Computed values

## HfZr2Fe9 (P3m1, no. 156)
r2SCAN meta-GGA results
unit-cell volume (Z = 1): 170.2 Å³
volume per atom: 14.18 Å³

## double perovskite Ba2NiMoO6
r2SCAN+rVV10 results
unit-cell volume (Z = 4): 515.6 Å³

## OsCu2Be3 (P-3m1)
r2SCAN meta-GGA results
unit-cell volume: 60.36 Å³
number of atoms in the cell: 6

## K2TaBiO6 (P4/mmm, no. 123)
PET-MAD-S 1.6 (machine-learned potential) results
unit-cell volume (Z = 1): 136.5 Å³